Q: What does r2SCAN+U give for Li2CrF6 (P2_1/c)?
A: The bulk modulus B_0 is 57 GPa.

Q: What does r2SCAN+D4 give for ZrMo7S16 (Cm)?
A: The bulk modulus B_0 is 55 GPa.

Task: estimate the r²SCAN result for PbAlO(BO3) (Pnma).
Answer: bulk modulus B_0 87 GPa

Task: estimate the r²SCAN result for ordered ScSe0.5S0.5 (R-3m).
Answer: bulk modulus B_0 96 GPa

Q: What does r²SCAN give for KYMo2O8 (Pbcn)?
A: The bulk modulus B_0 is 35 GPa.

Task: estimate the r²SCAN result for Ca11Al14O32 (C2).
Answer: bulk modulus B_0 98 GPa

Task: estimate the MACE-MPA-0 (machine-learned potential) result for ordered CoPt4Zn0.5Cd0.5 (I4/mmm).
Answer: bulk modulus B_0 214 GPa

Q: What does SevenNet-l3i5 (machine-learned potential) give for Ba2IrNiCd4 (Amm2)?
A: The bulk modulus B_0 is 34 GPa.